Simulation summary

Within r2SCAN, Hf2Te in Pnma is found to have a magnetic moment of 0.00 μB per formula unit.